First-principles data

DFT-r2SCAN predicts that orthorhombic Ba2MoN5Ta (Cmc21, #36) (at T = 300 K) has a phononic part of the thermal conductivity of 3.1 W m-1 K-1, a monoisotopic lattice thermal conductivity of 3.1 W m-1 K-1, a phonon thermal conductivity for a grain size of 100 nm of 2.4 W m-1 K-1, a thermal diffusivity of the lattice of 1.6 mm²/s, a volumetric heat capacity at constant volume of 1.93 MJ/(m³ K) and an anharmonic phonon linewidth as a percentage of phonon frequency (weighted by heat capacity) of 2.5. r²SCAN+U gives SrFeTeO6 (C2) (at 300 K) a phononic part of the thermal conductivity of 6.3 W m-1 K-1, a monoisotopic lattice thermal conductivity of 6.3 W m-1 K-1, a phonon thermal conductivity for a grain size of 100 nm of 4.5 W m-1 K-1, a thermal diffusivity of the lattice of 2.8 mm²/s, a volumetric heat capacity at constant volume of 2.28 MJ/(m³ K) and an anharmonic phonon linewidth as a percentage of phonon frequency (weighted by heat capacity) of 1.5. DFT-r2SCAN predicts that trigonal Ba3Cu2Mg2P4 (P-3m1, #164) (at T = 600 K) has a lattice thermal conductivity along the a axis of 1.4 W m-1 K-1, a LTC along the b-axis of 1.4 W m-1 K-1 and a lattice thermal conductivity along the c axis of 1.1 W m-1 K-1. r²SCAN+U predicts that triclinic Mg2MnNbO6 (P1, #1) (at T = 600 K) has a lattice thermal conductivity along the a axis of 4.3 W m-1 K-1, a LTC along the b-axis of 4.0 W m-1 K-1 and a lattice thermal conductivity along the c axis of 4.2 W m-1 K-1. r²SCAN+rVV10 predicts that tetragonal BaMn2Sb2 (I4/mmm, #139) (at T = 300 K) has a lattice thermal conductivity along the a axis of 3.2 W m-1 K-1, a LTC along the b-axis of 3.2 W m-1 K-1 and a lattice thermal conductivity along the c axis of 1.7 W m-1 K-1. DFT-r2SCAN gives trigonal ordered Mg0.5Zn0.5O (P3m1, #156) (at T = 600 K) a phononic part of the thermal conductivity of 4.7 W m-1 K-1, a monoisotopic lattice thermal conductivity of 4.7 W m-1 K-1, a phonon thermal conductivity for a grain size of 100 nm of 4.1 W m-1 K-1, a thermal diffusivity of the lattice of 1.3 mm²/s, a volumetric heat capacity at constant volume of 3.62 MJ/(m³ K) and an anharmonic phonon linewidth as a percentage of phonon frequency (weighted by heat capacity) of 6.1. DFT-r2SCAN gives hexagonal GaN3Sr3 (P63/m, #176) (at T = 300 K) a phononic part of the thermal conductivity of 5.2 W m-1 K-1, a monoisotopic lattice thermal conductivity of 5.3 W m-1 K-1, a phonon thermal conductivity for a grain size of 100 nm of 3.2 W m-1 K-1, a thermal diffusivity of the lattice of 2.8 mm²/s, a volumetric heat capacity at constant volume of 1.85 MJ/(m³ K) and an anharmonic phonon linewidth as a percentage of phonon frequency (weighted by heat capacity) of 2.2. DFT-r2SCAN gives MgPtO3 (R3c) (at 600 K) a lattice thermal conductivity along the a axis of 15 W m-1 K-1, a LTC along the b-axis of 15 W m-1 K-1 and a lattice thermal conductivity along the c axis of 19 W m-1 K-1. r²SCAN+U gives tetragonal O4TaTi (I41md, #109) (at T = 600 K) a phononic part of the thermal conductivity of 4.7 W m-1 K-1, a monoisotopic lattice thermal conductivity of 4.8 W m-1 K-1, a phonon thermal conductivity for a grain size of 100 nm of 3.6 W m-1 K-1, a thermal diffusivity of the lattice of 1.4 mm²/s, a volumetric heat capacity at constant volume of 3.35 MJ/(m³ K) and an anharmonic phonon linewidth as a percentage of phonon frequency (weighted by heat capacity) of 4.5. DFT-r2SCAN predicts that wurtzite-stannite Cu2ZnGeS4 (Pmn21) (at 300 K) has a lattice thermal conductivity along the a axis of 9.0 W m-1 K-1, a LTC along the b-axis of 7.6 W m-1 K-1 and a lattice thermal conductivity along the c axis of 9.3 W m-1 K-1. DFT-r2SCAN gives Sc4N2S3 (C2/m) (at 600 K) a phononic part of the thermal conductivity of 4.3 W m-1 K-1, a monoisotopic lattice thermal conductivity of 4.3 W m-1 K-1, a phonon thermal conductivity for a grain size of 100 nm of 3.3 W m-1 K-1, a thermal diffusivity of the lattice of 1.9 mm²/s, a volumetric heat capacity at constant volume of 2.25 MJ/(m³ K) and an anharmonic phonon linewidth as a percentage of phonon frequency (weighted by heat capacity) of 2.5. DFT-r2SCAN predicts that rhombohedral Al2As2CaO7 (R32, #155) (at T = 600 K) has a phononic part of the thermal conductivity of 2.9 W m-1 K-1, a monoisotopic lattice thermal conductivity of 2.9 W m-1 K-1, a phonon thermal conductivity for a grain size of 100 nm of 2.5 W m-1 K-1, a thermal diffusivity of the lattice of 1.1 mm²/s, a volumetric heat capacity at constant volume of 2.59 MJ/(m³ K) and an anharmonic phonon linewidth as a percentage of phonon frequency (weighted by heat capacity) of 3.6. DFT-r2SCAN predicts that hexagonal HoK3O7Si2 (P63/mcm, #193) (at T = 300 K) has a phononic part of the thermal conductivity of 1.5 W m-1 K-1, a monoisotopic lattice thermal conductivity of 1.5 W m-1 K-1, a phonon thermal conductivity for a grain size of 100 nm of 1.3 W m-1 K-1, a thermal diffusivity of the lattice of 0.72 mm²/s, a volumetric heat capacity at constant volume of 2.02 MJ/(m³ K) and an anharmonic phonon linewidth as a percentage of phonon frequency (weighted by heat capacity) of 3.7. DFT-r2SCAN predicts that sulvanite Cu3S4V (P-43m, #215) (at T = 300 K) has a phononic part of the thermal conductivity of 8.6 W m-1 K-1, a monoisotopic lattice thermal conductivity of 8.7 W m-1 K-1, a phonon thermal conductivity for a grain size of 100 nm of 3.6 W m-1 K-1, a thermal diffusivity of the lattice of 4.6 mm²/s, a volumetric heat capacity at constant volume of 1.88 MJ/(m³ K) and an anharmonic phonon linewidth as a percentage of phonon frequency (weighted by heat capacity) of 1.7. r²SCAN+rVV10 predicts that rhombohedral BFSe (R3m, #160) (at T = 300 K) has a lattice thermal conductivity along the c axis of 3.4 W m-1 K-1. r²SCAN+rVV10 gives rhombohedral Al2MgS4 (R-3m, #166) (at T = 600 K) a lattice thermal conductivity along the a axis of 11 W m-1 K-1, a LTC along the b-axis of 11 W m-1 K-1 and a lattice thermal conductivity along the c axis of 2.0 W m-1 K-1. DFT-r2SCAN predicts that FeAl6 (Cmcm) (at 600 K) (remark: metallic, and in good metals electrons carry most of the heat; by r2SCAN, their part is 18 W/(m K) at 300 K; the lattice part leaves out scattering by electrons, so may be too high) has a lattice thermal conductivity along the a axis of 2.6 W m-1 K-1, a LTC along the b-axis of 2.3 W m-1 K-1 and a lattice thermal conductivity along the c axis of 2.0 W m-1 K-1. r²SCAN+rVV10 predicts that AuInTe2 (I-42m) (at 300 K) has a phononic part of the thermal conductivity of 1.8 W m-1 K-1, a monoisotopic lattice thermal conductivity of 1.8 W m-1 K-1, a phonon thermal conductivity for a grain size of 100 nm of 1.3 W m-1 K-1, a thermal diffusivity of the lattice of 1.5 mm²/s, a volumetric heat capacity at constant volume of 1.21 MJ/(m³ K) and an anharmonic phonon linewidth as a percentage of phonon frequency (weighted by heat capacity) of 4.1. DFT-r2SCAN predicts that tetragonal Pt4Sb4Ti3 (I-42m, #121) (at T = 600 K) has a lattice thermal conductivity along the a axis of 6.2 W m-1 K-1, a LTC along the b-axis of 6.2 W m-1 K-1 and a lattice thermal conductivity along the c axis of 5.9 W m-1 K-1. DFT-r2SCAN predicts that NaSi2N3 (Cmc21) (at 600 K) has a phononic part of the thermal conductivity of 17 W m-1 K-1, a monoisotopic lattice thermal conductivity of 17 W m-1 K-1, a phonon thermal conductivity for a grain size of 100 nm of 10 W m-1 K-1, a thermal diffusivity of the lattice of 5.2 mm²/s, a volumetric heat capacity at constant volume of 3.35 MJ/(m³ K) and an anharmonic phonon linewidth as a percentage of phonon frequency (weighted by heat capacity) of 1.3. DFT-r2SCAN gives olivine-type Mn2SiS4 (Pnma) (at 600 K) a lattice thermal conductivity along the a axis of 0.97 W m-1 K-1, a LTC along the b-axis of 1.3 W m-1 K-1 and a lattice thermal conductivity along the c axis of 1.7 W m-1 K-1. DFT-r2SCAN gives orthorhombic FeGeOS (Pca21, #29) (at T = 300 K) a phononic part of the thermal conductivity of 2.2 W m-1 K-1, a monoisotopic lattice thermal conductivity of 2.2 W m-1 K-1, a phonon thermal conductivity for a grain size of 100 nm of 1.7 W m-1 K-1, a thermal diffusivity of the lattice of 1.0 mm²/s, a volumetric heat capacity at constant volume of 2.11 MJ/(m³ K) and an anharmonic phonon linewidth as a percentage of phonon frequency (weighted by heat capacity) of 3.5. DFT-r2SCAN gives monoclinic IrPSb (P21/c, #14) (at T = 300 K) a lattice thermal conductivity along the a axis of 32 W m-1 K-1, a LTC along the b-axis of 35 W m-1 K-1 and a lattice thermal conductivity along the c axis of 36 W m-1 K-1. r²SCAN+rVV10 predicts that orthorhombic Al2S2Se2Sr (Cccm, #66) (at T = 300 K) has a lattice thermal conductivity along the a axis of 4.3 W m-1 K-1, a LTC along the b-axis of 2.2 W m-1 K-1 and a lattice thermal conductivity along the c axis of 1.9 W m-1 K-1.